Computed values

Q: What does PBEsol+U give for LiEuPSe4 (space group Ama2) (remark: signs depend on the cell's orientation)?
A: The piezoelectric strain coefficient (d15) is 24.8 pC/N, the piezoelectric strain coefficient (d24) is -22.4 pC/N, the piezoelectric strain coefficient (d31) is 17.7 pC/N, the piezoelectric strain coefficient (d32) is -14.9 pC/N and the piezoelectric strain coefficient (d33) is -6.0 pC/N.

Task: estimate the r2SCAN meta-GGA result for MoSBr (space group F-43m) (remark: signs depend on the cell's orientation).
Answer: piezoelectric strain coefficient (d14) -3.6 pC/N

Task: estimate the r2SCAN+rVV10 and r2SCAN result for ZnAl4S7 (space group Pmn21) (remark: signs depend on the cell's orientation).
Answer: piezoelectric strain coefficient (d15) -1.8 pC/N, piezoelectric strain coefficient (d24) -8.2 pC/N, piezoelectric strain coefficient (d31) -0.5 pC/N, piezoelectric strain coefficient (d32) -0.9 pC/N and piezoelectric strain coefficient (d33) 2.9 pC/N

Task: estimate the r2SCAN+rVV10 and r2SCAN result for orthorhombic LiInSe2 (remark: signs depend on the cell's orientation).
Answer: piezoelectric strain coefficient (d15) -11.9 pC/N, piezoelectric strain coefficient (d24) -8.4 pC/N, piezoelectric strain coefficient (d31) -2.6 pC/N, piezoelectric strain coefficient (d32) -4.5 pC/N and piezoelectric strain coefficient (d33) 6.4 pC/N

Task: estimate the r2SCAN+U and HSE06 result for LiMoP2O7 (space group P21) (remark: signs depend on the cell's orientation).
Answer: piezoelectric strain coefficient (d34) -2.0 pC/N and piezoelectric strain coefficient (d36) -0.5 pC/N

Task: estimate the r2SCAN meta-GGA result for Mg2GaPN4 (space group Pmn21) (remark: signs depend on the cell's orientation).
Answer: piezoelectric strain coefficient (d15) 5.6 pC/N, piezoelectric strain coefficient (d24) 3.3 pC/N, piezoelectric strain coefficient (d31) 1.6 pC/N, piezoelectric strain coefficient (d32) 3.7 pC/N and piezoelectric strain coefficient (d33) -5.4 pC/N

Q: What does r2SCAN+rVV10 and r2SCAN give for C5H8LiNO4 (space group P1) (remark: signs depend on the cell's orientation)?
A: The piezoelectric strain coefficient (d21) is -4.6 pC/N, the piezoelectric strain coefficient (d22) is 7.1 pC/N, the piezoelectric strain coefficient (d23) is -0.3 pC/N, the piezoelectric strain coefficient (d24) is -5.1 pC/N, the piezoelectric strain coefficient (d25) is -1.0 pC/N and the piezoelectric strain coefficient (d26) is 1.9 pC/N.

Task: estimate the r2SCAN meta-GGA result for ZnGaAlSe4 (space group I-4) (remark: signs depend on the cell's orientation).
Answer: piezoelectric strain coefficient (d14) 2.2 pC/N, piezoelectric strain coefficient (d15) 0.3 pC/N, piezoelectric strain coefficient (d31) -0.2 pC/N and piezoelectric strain coefficient (d36) 1.8 pC/N

Task: estimate the r2SCAN meta-GGA result for BaSbAsO6 (space group P312) (remark: signs depend on the cell's orientation).
Answer: piezoelectric strain coefficient (d14) -4.2 pC/N and piezoelectric strain coefficient (d22) 2.5 pC/N